Computed values

Li1 Na1 Nb2 S4 in P-3m1 was studied in DFT-HSE06, where its conventional cell volume equals 132.7 Å³ and its number of formula units Z equals 1.
K3RbBeP2 in R3m was studied in r²SCAN+D3(BJ), where its conventional cell volume (hexagonal axes, 21 atoms) equals 678.1 Å³.
Cd2ZnS2Se in I-4m2 was studied in DFT-r2SCAN, where its conventional cell volume equals 290.9 Å³, its number of atoms in the cell equals 12 and its volume per atom equals 24.24 Å³.
Rb2TaSBr5 in I4mm was studied in PET-MAD-S 1.6 (machine-learned potential), where its conventional cell volume (Z = 2) equals 581.3 Å³.